Calculated properties

With r2SCAN, we obtain for CuAgB2Se4 (I-4, No. 82) (+1.5% biaxial strain in the (001) plane) a strain energy Es of 2.436 meV per atom and a mean biaxial stress (tension positive) of 1.455 GPa.

With MACE-MPA-0 (machine-learned potential), we obtain for B5PAs3Sb (R3m, No. 160) (+3% biaxial strain in the (10-10) plane, other dimensions held) a strain energy Es of 27.14 meV per atom and a mean biaxial stress (tension positive) of 9.124 GPa.

With r2SCAN, we obtain for ZrMo2O8 (C2/c) (-0.8% uniaxial strain along [010]) a strain energy Es of 0.159 meV per atom and a σ (uniaxial, tension positive) of -0.465 GPa.

Calculations on Y3Ge7 (Cmmm, No. 65) (+2.4% biaxial strain in the (001) plane) with PET-OMat-S (machine-learned potential) yield a strain energy Es of 8.649 meV per atom and a mean biaxial stress (tension positive) of 2.642 GPa.

With PBEsol, we obtain for Mg2SiO4 (dimagnesium silicate) (Cmc21, No. 36) (+2.4% biaxial strain in the (001) plane, other dimensions held) a strain energy Es of 12.04 meV per atom and a mean biaxial stress (tension positive) of 8.411 GPa.

Calculations on B3 beryllium telluride (+2.25% shear strain between [110] and [001]) with MACE-MPA-0+D3(BJ) (machine-learned potential) yield a strain energy Es of 1.888 meV per atom and a τ_shear of 1.203 GPa.

With SevenNet-0 (machine-learned potential), we obtain for Cd2ZnTe3 (P3m1, No. 156) (+1% biaxial strain in the (0001) plane) a strain energy Es of 1.193 meV per atom and a mean biaxial stress (tension positive) of 0.566 GPa.

Calculations on GaAl5P4As2 (Cm, No. 8) (-1% biaxial strain in the (001) plane) with GFN1-xTB (tight binding) yield a strain energy Es of 1.616 meV per atom and a mean biaxial stress (tension positive) of -1.225 GPa.

Calculations on SiO2 (silicon dioxide) (P6322, No. 182) (-2.4% uniaxial strain along [11-20], other dimensions held) with non-SCC DFTB (tight binding) (remark: doubtful: the cells may differ in a second way, such as a distortion that only some of them made, so their differences needn't come from the stated change) yield a strain energy Es of 1.784 meV per atom and a σ (uniaxial, tension positive) of -1.668 GPa.

Calculations on Ta4AuC2As (P-6m2) (+0.8% biaxial strain in the (0001) plane) with PET-MAD-S 1.6 (machine-learned potential) yield a strain energy Es of 1.385 meV per atom and a mean biaxial stress (tension positive) of 1.962 GPa.

Calculations on ZrTa2SnSe8 (P2/m) (-2% uniaxial strain along [010]) with rev-vdW-DF2 yield a strain energy Es of 2.626 meV per atom and a σ (uniaxial, tension positive) of -1.520 GPa.

Calculations on Ta2O5 (Pmmn) (+3% uniaxial strain along [010]) with r2SCAN yield a strain energy Es of 9.316 meV per atom and a σ (uniaxial, tension positive) of 7.145 GPa.

Calculations on In2AlGaAs2Sb2 (Pm, No. 6) (+3% biaxial strain in the (001) plane, other dimensions held) with r2SCAN yield a strain energy Es of 20.08 meV per atom and a mean biaxial stress (tension positive) of 3.416 GPa.

With PET-OMat-S+D3(BJ) (machine-learned potential), we obtain for BaTiP2S8 (P-3) (+1.5% biaxial strain in the (0001) plane) a strain energy Es of 2.599 meV per atom and a mean biaxial stress (tension positive) of 1.331 GPa.

With PET-OMat-S (machine-learned potential), we obtain for CaYPd4Si2P2 (P4mm, No. 99) (+1% uniaxial strain along [110]) a strain energy Es of 0.450 meV per atom and a σ (uniaxial, tension positive) of 0.765 GPa.

With optB86b-vdW, we obtain for stannite AZTS (+0.5% biaxial strain in the (001) plane) a strain energy Es of 0.133 meV per atom and a mean biaxial stress (tension positive) of 0.252 GPa.

Calculations on Hf4SnS4Se6 (P3m1, No. 156) (+3% uniaxial strain along [1-100]) with rev-vdW-DF2 yield a strain energy Es of 7.488 meV per atom and a σ (uniaxial, tension positive) of 3.357 GPa.

Calculations on Pb8S5SeTe2 (P2/m, No. 10) (+4.5% uniaxial strain along [001]) with PET-MAD-S 1.6 (machine-learned potential) yield a strain energy Es of 7.480 meV per atom and a σ (uniaxial, tension positive) of 1.892 GPa.

With MACE-MPA-0 (machine-learned potential), we obtain for MnGa2Se4 (I-4) (+1% uniaxial strain along [001], other dimensions held) a strain energy Es of 0.441 meV per atom and a σ (uniaxial, tension positive) of 0.549 GPa.

Calculations on TiMoRu2 (P4/mmm, No. 123) (-0.8% biaxial strain in the (100) plane) with PET-MAD-S 1.6 (machine-learned potential) yield a strain energy Es of 2.000 meV per atom and a mean biaxial stress (tension positive) of -2.735 GPa.

Calculations on InGaBP3 (P63mc) (-1% biaxial strain in the (0001) plane) with r2SCAN+rVV10 yield a strain energy Es of 2.245 meV per atom and a mean biaxial stress (tension positive) of -1.951 GPa.

Calculations on Cu2ZnSiSSe3 (Cm, No. 8) (-0.8% biaxial strain in the (001) plane) with PET-OMat-S+D3(BJ) (machine-learned potential) yield a strain energy Es of 0.677 meV per atom and a mean biaxial stress (tension positive) of -0.699 GPa.

Calculations on ordered Ge0.5Si0.5O2 (Fdd2, No. 43) (+3% uniaxial strain along [001], other dimensions held) with rigid-ion Morse (force field) yield a strain energy Es of 6.461 meV per atom and a σ (uniaxial, tension positive) of 4.476 GPa.

With GFN1-xTB (tight binding), we obtain for hexagonal graphite (carbon) (+1.2% shear strain between [11-20] and [0001]) a strain energy Es of 0.003 meV per atom and a τ_shear of 0.011 GPa.

With r2SCAN, we obtain for Sn2GeSi (P-4m2) (-1% biaxial strain in the (001) plane) a strain energy Es of 1.929 meV per atom and a mean biaxial stress (tension positive) of -1.075 GPa.

Calculations on Ti2Sn (P63/mmc, No. 194) (+3% uniaxial strain along [11-20]) with PET-MAD-S 1.6 (machine-learned potential) yield a strain energy Es of 7.603 meV per atom and a σ (uniaxial, tension positive) of 4.464 GPa.

Calculations on ordered Hg0.5Mg0.5Se (Pmc21, No. 26) (+3.6% biaxial strain in the (001) plane) with PET-OMAD-S+D3(BJ) (machine-learned potential) yield a strain energy Es of 15.40 meV per atom and a mean biaxial stress (tension positive) of 2.572 GPa.

With PET-MAD-S 1.6 (machine-learned potential), we obtain for K2NaH2F (Cm, No. 8) (+2.4% biaxial strain in the (001) plane, other dimensions held) a strain energy Es of 3.193 meV per atom and a mean biaxial stress (tension positive) of 1.098 GPa.

Calculations on Zn3CdO2S2 (C2, No. 5) (+1% biaxial strain in the (001) plane) with r2SCAN yield a strain energy Es of 1.136 meV per atom and a mean biaxial stress (tension positive) of 1.113 GPa.

Calculations on La4S2TeSeH4 (C2/m) (+0.8% biaxial strain in the (001) plane) with r2SCAN yield a strain energy Es of 1.266 meV per atom and a mean biaxial stress (tension positive) of 1.264 GPa.

With MEAM (force field), we obtain for MnFe3 (R-3m, No. 166) (+1.2% uniaxial strain along [0001]) a strain energy Es of 1.453 meV per atom and a σ (uniaxial, tension positive) of 3.229 GPa.

With PBEsol, we obtain for La12PdAuIn4 (P-62m, No. 189) (-1.5% biaxial strain in the (0001) plane) (remark: doubtful) a strain energy Es of 2.123 meV per atom.